According to r2SCAN+rVV10, Sr₂PoBr₂ in #164 has a m* of holes parallel to the (001) plane of 0.87 m0 and a hole effective mass along c of 14 m0. At the r2SCAN+rVV10 with HSE06 band edges level, P63mc ZnO(11-20) on P21/c Mg3P2O8(011) shows a valence band offset Ev(ZnO) − Ev(Mg₃P₂O₈) of 1.44 eV and a conduction band offset Ec(ZnO) − Ec(Mg₃P₂O₈) of -3.28 eV. According to r2SCAN + spin-orbit coupling, PdSnSe₃ in #12 (remark: The undoped crystal's own electrons and holes change the coefficient by 10 μV/K or more up to 10¹⁹ per cm³ at 900 K, and the second set's often at heavier doping and lower temperature too. Those values hang on the gap, and on giving electrons and holes the same relaxation time. r2SCAN usually makes a gap too narrow) has a 600 K thermoelectric power (TEP) without doping of -368 uV/K and a 900 K thermoelectric power (TEP) without doping of -266 uV/K. According to hybrid DFT (HSE06), ordered GaAs₀.₄Sb₀.₆ in #119 ([110] axis strained uniaxially by +1.6%) has a computed Eg of 0.68 eV. At the hybrid DFT (HSE06) level, interstitial H in sinoite (disilicon dinitride oxide) shows a total spin moment for q = +1 of 0 μB and a total spin moment for q = -1 of 0 μB. At the revTPSS level, uranium disilicide in #141 (remark: in its own antiferromagnetic order) shows a net magnetic moment μ of 0.00 Bohr magnetons per atom. According to DFT (r2SCAN), GdSi deposited on InAs (001) has an interface energy E_int of -0.59 J/m^2. At the r2SCAN+U level, LiMnGe₂O₆ in #15 shows a V/N of 11.3 Å³/atom. At the hybrid DFT (HSE06) level, Al₂Ni₃In in #166 shows a computed Eg of 0.00 eV. According to r2SCAN+rVV10, glassy tantalum zirconium silicon oxide (Ta₀.₆Zr₀.₃₂Si₀.₀₈O₂.₃) (remark: a learned potential made the glass; this method failed its lab check; its conductivities tend to be low) has a diffuson thermal conductivity (Allen-Feldman) at 300 K of 0.723 W/(m K) and a Dth at 300 K of 0.323 mm²/s. According to DFT (r2SCAN), a MoMn₂B₄(1 1 2) slab in #71 (outermost layer B, subsurface MnB) has a direction-averaged surface stress (tensile positive) of 3.9 N/m. According to DFT (r2SCAN), Mg₄Ag₅ in #71 has an average Bader volume of Mg of 6.8 Å³ and an average Bader volume of Ag of 27.2 Å³. According to DFT (r2SCAN), NbCuAl in #107 has an avg. Im ε_inter for λ from 800 to 2500 nm of 32. At the DFT (r2SCAN) level, Mg2CuIn in Amm2 shows an E_f of -0.05 eV per atom. According to hybrid DFT (HSE06), the (01-12) surface of Bi3Mn2Sb3O14 in R-3m (ending in half a plane of Bi2Sb2 over O, from the bulk band edges) has a valence band maximum below the vacuum level of 4.67 eV. At the r2SCAN+rVV10 level, Hf(TeO3)2 in P21/c shows a r2SCAN phonon thermal conductivity in the a direction at 300 K from Boltzmann transport theory of 1.96 W/(m K), a BTE-calculated b-direction phonon thermal conductivity κph at 300 K in r2SCAN of 1.89 W/(m K), a c-axis κ_lat at 300 K from first-principles Boltzmann transport (r²SCAN) of 1.48 W/(m K), a Λ50 at 300 K (phonon BTE, r2SCAN) of 20.6 nm, an isotropic average of the lattice thermal conductivity tensor at 300 K without isotopic disorder (phonon Boltzmann equation, r2SCAN meta-GGA) of 1.79 W/(m K) and a r2SCAN BTE 4ph share of heat-carrying phonon scattering at T = 300 K of 11.0 %.